* Rh₅Ni₂Fe (space group I4/mmm): DFT (r2SCAN) E_above_hull 43 meV per atom, cohesive energy per atom 5.17 eV per atom, DOS at the Fermi level 0.95 per eV per atom, bare Sommerfeld coefficient 17.84 mJ/(mol K²), mass per unit volume 11.05 g cm⁻³
* Cu₈Pt₂Rh (space group C2/m): DFT (r2SCAN) E_above_hull 52 meV per atom, cohesive energy per atom 4.43 eV per atom, DOS at the Fermi level 0.36 per eV per atom, bare Sommerfeld coefficient 9.2 mJ/(mol K²), mass per unit volume 12.11 g cm⁻³, energy of formation including the spin-orbit interaction -0.061 eV per atom